Simulation summary

formula	symmetry	functional	result
CsFe3V2O10	R3	r²SCAN+U	cell volume (hexagonal axes) 748.3 Å³; number of atoms in the cell 48
Cs2ZnTe2	P42/mcm	r²SCAN+rVV10	cell volume (Z = 2) 415.5 Å³
HfTiSnS6	Cm	PET-OMat-S+D3(BJ) (machine-learned potential)	cell volume 377.4 Å³; number of atoms in the cell 18
PtTeI2	P21/m	r²SCAN+rVV10+SOC	cell volume 263.4 Å³; number of atoms in the cell 8
LiLaS2	R-3m	WC	cell volume (hexagonal axes, Z = 3) 267.7 Å³
BaTa5Ni3	P4/nmm	DFT (r2SCAN)	cell volume 337.0 Å³; number of formula units Z 2; volume per atom 18.72 Å³
Mn4NiPt3	I4/mmm	DFT (r2SCAN)	cell volume (Z = 2) 225.4 Å³
CaMg2Pd2As2	R-3m	DFT (r2SCAN)	cell volume (hexagonal axes) 393.8 Å³; number of formula units Z 3